First-principles data

compound; space group; theory; remark; result
Zn2Mg4Ba3Sb6; P31m, trigonal; PET-OMat-S (machine-learned potential); -; "conventional cell volume (15 atoms) 481.6 Å³; volume per atom 32.10 Å³"
Ga5InAs6; Cm, monoclinic; GGA-PBE; -; unit cell volume (24 atoms) 596.8 Å³
IrNiCuAl; F-43m; N12; -; volume of the unit cell (Z = 4) 196.2 Å³
Ruddlesden-Popper MnSr2O4; -; MACE-MPA-0 (machine-learned potential); not the ground state; volume of the unit cell (14 atoms) 190.1 Å³
LiRh2In; Fm-3m; PET-OMat-S (machine-learned potential); -; unit cell volume (Z = 4) 243.1 Å³
Al6PtCo; P-6m2, hexagonal; r2SCAN meta-GGA; -; "cell volume 118.0 Å³; number of atoms in the cell 8; volume per atom 14.75 Å³"
LuAuSe2; C2/m; r2SCAN+rVV10; -; "conventional cell volume 223.8 Å³; number of atoms in the cell 8; volume per atom 27.97 Å³"
GaZn2Ni20B6; Fm-3m, cubic; r2SCAN meta-GGA; -; "unit cell volume 1124 Å³; number of atoms in the cell 116"